Calculated properties

| Formula | Space group | Case | Theory | Remark | Pair binding energy (N_{As}[0] + O_{As}[-] -> (N_{As}–O_{As})[-], energy cost of separating the pair) [eV] |
|---|---|---|---|---|---|
| zinc-blende GaAs | F-43m | N on As's site next to O on As's site | r²SCAN | the host may rearrange around N_As–O_As(-1); the host may rearrange around O_As(-1) | 0.39 |